First-principles data

At the r2SCAN level, interstitial vanadium diffusion in ordered zincblende Si₀.₅Ge₀.₅ (neutral, unpaired electrons: 1) (remark: If the spin changes on the way, to 5 unpaired electrons, the barrier in r2SCAN could be as low as 0.89 eV; If the spin changes on the way, to 5 unpaired electrons, the barrier in HSE06 could be as low as 0.68 eV; If the spin changes on the way, to 3 unpaired electrons, the barrier in r2SCAN could be as low as 1.07 eV; If the spin changes on the way, to 3 unpaired electrons, the barrier in HSE06 could be as low as 0.86 eV) shows an Em (3D) of 1.38 eV. According to HSE06, interstitial S diffusion in rocksalt magnesium monoxide (+2 charge state) (remark: this method missed its lab check) has a migration energy within the (1 1 1) plane of 0.66 eV. At the r2SCAN level, interstitial Na diffusion in diamond-cubic carbon (+1 charge state) shows an Em (3D) of 2.00 eV. According to CCSD(T) embedded in RPA+, Na migration by the interstitial mechanism in LaAlO3 (rhombohedral, charge +1) (remark: this method missed its lab check) has an Em (3D) of 1.20 eV. According to RPA+ on HSE06's orbitals, V_I migration in rocksalt lithium iodide (+1 charge state) has a migration energy for a single jump over the shortest distance (4.26 Å) of 0.68 eV. At the r2SCAN level, Ca migration by the interstitial mechanism in GaSb (zinc-blende, charge +2) shows an Em (3D) of 1.49 eV. At the RPA+ on r²SCAN's orbitals level, interstitial Ca diffusion in zincblende zinc monosulfide (+2 charge state) (remark: this method missed its lab check) shows an Em (3D) of 0.83 eV. At the r²SCAN on a learned potential's paths level, V_Ca migration in tetragonal Ca₂SnGe₂ (P4/mbm) (path: the easiest) shows a migration energy barrier of 1.21 eV. According to r2SCAN, O migration by the vacancy mechanism in SiC (P63mc) (4H, on C's site, paired with a vacancy of C, charge 0) has a migration barrier within the (0 0 1) plane of 3.25 eV, a max. ETS over solute jumps of 2.74 eV and an Em (3D, upper bound) of 5.42 eV. According to r²SCAN on a learned potential's paths, V_Ta migration in tetragonal Ta₃B₂ (P4/mbm) (path: the easiest) has a migration energy barrier of 3.96 eV. At the r2SCAN level, interstitial Cl diffusion in zincblende gallium monophosphide (-1 charge state) (remark: not checked against measurements) shows an Em (3D) of 0.64 eV. According to r2SCAN, Ag migration by the interstitial mechanism in SiO2 (α-quartz, charge +1) (remark: this method missed its lab check) has a migration barrier along [0 0 1] of 0.07 eV. According to r2SCAN, diffusion of Co-site Ru via Co vacancies in hcp cobalt metal (remark: In r2SCAN this host's supercell distorts by itself, as its close-packed layers shift by about 0.02 Å into pairs, which gains about 0.3 eV) has an Em (3D) of 0.82 eV, a max. ETS over solute jumps of 0.52 eV and a Qd of 2.59 eV. According to RPA+ on HSE06's orbitals, N migration by the interstitial mechanism in InP (zinc-blende, charge +1, unpaired electrons: 2) (remark: If the spin changes on the way, to 0 unpaired electrons, the barrier in r2SCAN could be as low as 1.08 eV; If the spin changes on the way, to 0 unpaired electrons, the barrier in HSE06 could be as low as 1.18 eV; The program warned of gap_may_close) has an Em (3D) of 1.65 eV. According to r²SCAN on a learned potential's paths, Li migration by the interstitial mechanism in Li8TaNb7O24 (R3) (charge: 1, path: the easiest) has a migration energy barrier of 0.84 eV. At the RPA+ on HSE06's orbitals level, Be migration by the interstitial mechanism in In2O3 (bixbyite, charge +2) (remark: this method missed its lab check) shows an Em (3D) of 1.72 eV.